Computed values

* monoclinic CdZnInSbTe₂ (Cm), bands: hse06, direction: fastest, kelvin: 300, field: 100, length: 50: ensemble Monte Carlo (on r2SCAN's valleys corrected by HSE06) maximum drift velocity of electrons 1.58 10⁷ cm/s, field at which electrons reach 90% of their maximum velocity 4.9 kV/cm, field at the electrons' peak velocity 6.6 kV/cm, fall of the electrons' velocity between the field of its maximum and twice that field 33 %, drift velocity of electrons at 100 kV/cm 0.46 10⁷ cm/s, mean energy of electrons at 100 kV/cm 0.958 eV